Calculated properties

r2SCAN+U predicts that FeCrO3 in R32 has a net magnetic moment per formula unit of 0.00 μB. PBE+U predicts that CuFeZr2O6 in R3 (remark: another spin order may be lower) has a net magnetic moment per formula unit of 5.0 μB. PBE gives LuZn2In2 in I4/mmm a net magnetic moment per formula unit of 0.00 μB. PBEsol gives CsCoO2 in P4/nmm (remark: not the ground state; doubtful: it relaxed to a cell whose proportions differ from the given one's by over 8%) a net magnetic moment per formula unit of 3.93 μB. r2SCAN+D4 predicts that Th2CI3 in C2/m (remark: the magnetic order is undecided) has a net magnetic moment per formula unit of 0.25 μB. HSE06 predicts that Mg2Co3As in R-3m (remark: doubtful: the run may have ended in a false, metastable or unconverged electronic or spin state; other calculations of this phase find no net moment) has a net magnetic moment per formula unit of 4.44 μB. optB86b-vdW predicts that hexagonal MoTe2 has a net magnetic moment per formula unit of 0.00 μB. HSE06+D3 predicts that CrAlSb2 in Imm2 (remark: the magnetic order is undecided) has a net magnetic moment per formula unit of 0.00 μB.